DFT results

## intermetallic CrCo5Pt6 (space group Immm)
r2SCAN meta-GGA results
ρλ product along the least favorable axis: 14.4 ×10⁻¹⁶ Ω m²
transport spin polarization: 44 %

## Y(BH4)3 (space group Fm-3c)
r2SCAN with HSE06 band edges results
remark: only lower bounds
EC − EF at the n-type dopability limit: -1.13 eV

## C10H8CoN2S2 (space group C2/c)
r2SCAN+rVV10 results
modulus of rigidity (G): 7.6 GPa
Young's modulus E: 19.6 GPa
Poisson's ratio ν: 0.29
density: 1.71 g/cm3
inverse volume compressibility: 10.7 GPa
universal elastic anisotropy index: 6.4

## intermetallic MnGa2 (space group P6/mmm)
rev-vdW-DF2 results
DOS within ~0.4 eV of EF: 0.678 states/eV per atom
largest on-site spin moment: 3.371 μB